compound	symmetry	theory	result
TlFeCl3	C2/c	r2SCAN+U+rVV10	unit cell volume 489.8 Å³; number of atoms in the cell 20
Rh3Pd3Zn3In2Ga	Cmm2	HSEsol	unit cell volume (Z = 2) 345.8 Å³; volume per atom 14.41 Å³